PET-OMat-S (machine-learned potential) gives cubic Al3LaMn [Pm-3m] a unit cell volume (Z = 1) of 99.14 Å³.

PET-OMat-S (machine-learned potential) gives NbV2Al3 [C2/m] a unit cell volume of 182.5 Å³, a number of atoms in the cell of 12 and a volume per atom of 15.20 Å³.

GGA-PBEsol gives rhombohedral ordered GeS0.5Se0.25Te0.25 [R3m] (remark: doubtful: the cell's symmetry or starting geometry may have kept it from a lower structure) a unit cell volume (hexagonal axes) of 509.0 Å³ and a number of atoms in the cell of 24.

rev-vdW-DF2 gives MoSnS4 [P-6m2] a unit cell volume (Z = 1) of 121.8 Å³.

GGA-PBEsol predicts that monoclinic Al2CuTa3 [Pm] has a unit cell volume of 96.96 Å³ and a number of formula units Z of 1.

TM gives BaAgP [P63/mmc] a unit cell volume (6 atoms) of 152.0 Å³.

PET-OMat-S (machine-learned potential) predicts that W2GaSi3 [P4mm] has a unit cell volume (Z = 1) of 84.79 Å³.

PBE0 predicts that infinite-layer LaNiO2 has a unit cell volume (Z = 1) of 52.56 Å³.

r²SCAN+rVV10 predicts that monoclinic Ba8N2S [C2/m] has a unit cell volume (22 atoms) of 1135 Å³.

GGA-PBEsol gives trigonal IrNi2Sb6 [P-31m] a unit cell volume (9 atoms) of 190.6 Å³.

rev-vdW-DF2 predicts that InAsS [C2/m] has a unit cell volume (Z = 4) of 316.6 Å³ and a volume per atom of 26.38 Å³.

r²SCAN gives monoclinic Ge2IrMo [P21] a unit cell volume of 121.6 Å³ and a number of formula units Z of 2.